Zn4CuPt15 (P4/mmm) / r2SCAN / electrons per atom (filled shells, Pt 5d) 9.0 / band centre from the Fermi level (filled shells, Pt 5d) -3.39 eV / electrons per atom (filled shells, Cu 3d) 9.7 / band centre from the Fermi level (filled shells, Cu 3d) -2.45 eV / electrons per atom (filled shells, Zn 3d) 10 / band centre from the Fermi level (filled shells, Zn 3d) -7.19 eV
uranyl selenate (P21/c) / r2SCAN / nearest neighbours (Se–O) 1.63 Å / nearest neighbours (U–O) 1.76 Å
TiAu2Zn6 (C2/m) / r2SCAN / absorption of a small sphere in water (400 to 700 nm) 11 μm²/μm³ / absorption of a small sphere in water (700 to 1350 nm) 4.2 μm²/μm³
211 MAX phase AlTa2C, tantalum 4f core state, reference: tantalum, in space group 229 / r2SCAN / binding energy from the Fermi level 22.92 eV / binding energy shift 1.32 eV / initial state part of the shift 1.19 eV / screening part of the shift 0.12 eV
BaBAsS4 (Pnma), temp. 300 K / r2SCAN+rVV10 / median free path (heat carriers) 19 nm / median speed (heat carriers) 2.0 km/s / median lifetime (heat carriers) 8.8 ps
IrCoTiHf (F-43m) / r2SCAN / net magnetic moment 0.44 μB/atom
Cd3GeCl8 (R-3m) / HSE06 / theoretical layer band gap 4.22 eV
VYB4 (Pbam), (211) surface / r2SCAN+rVV10 / surface energy 2.72 J/m2